Simulation summary

Compound  Space group  Functional  Result
monoclinic Ti3CrC  No. 11  r2SCAN  largest atomic moment 2.33 μB; magnetisation 0.00 T; size of the spin polarisation at Fermi level 0.00 %
Fr4ZnP2  R-3m  r2SCAN  mean electron effective mass 0.24 electron masses